{"formula": "Bi2NiO6", "sg": "#60", "xc": "r²SCAN+U", "formation enthalpy [eV/atom]": -1.05}
{"formula": "InGa3P3Bi", "sg": "R3m", "xc": "GFN1-xTB (tight binding)", "softest optical mode frequency at q = 0 (negative if unstable) [cm-1]": 27.97}